Computed values

Al2Ge2O7 (C2/c, no. 15) was studied in r2SCAN, averaged at 300 K, over all directions, where its mean hole mass equals 5.38 mₑ.

Within r2SCAN, without spin-orbit coupling, averaged at 300 K, over all directions, MgCu2SiS4 (Pmn2_1, no. 31) is found to have a mean hole mass of 1.31 mₑ.